Calculated properties

| Compound | Space group | Functional | Result |
|---|---|---|---|
| trigonal Mg3Si2Te6 | P-31c | r2SCAN+rVV10 | volume of the conventional unit cell 632.5 Å³; number of atoms in the cell 22 |
| monoclinic CdIn2SiAs3P | Cm | r2SCAN meta-GGA | volume of the unit cell (Z = 2) 407.3 Å³ |
| hexagonal Rb2BaAs2 | P63/mmc | HSE06 hybrid DFT | cell volume V 393.3 Å³; number of atoms in the cell 10; volume per atom 39.33 Å³ |
| β-alumina-type KFe11O17 | - | r2SCAN+U | cell volume (Z = 2) 729.1 Å³; volume per atom 12.57 Å³ |
| U2ONS2 | P-4m2 | r2SCAN+rVV10 | volume of the unit cell 96.00 Å³; number of atoms in the cell 6 |
| GaTlF6 | R-3 | GGA-PBEsol | conventional cell volume (hexagonal axes, Z = 3) 324.6 Å³; volume per atom 13.52 Å³ |
| rhombohedral Ta2Mo4Fe7 | R-3m | GGA-PBE | unit cell volume (hexagonal axes) 518.3 Å³; number of atoms in the cell 39 |
| orthorhombic CsHg2InSe4 | I222 | r2SCAN meta-GGA | volume of the conventional unit cell 556.0 Å³; number of formula units Z 2 |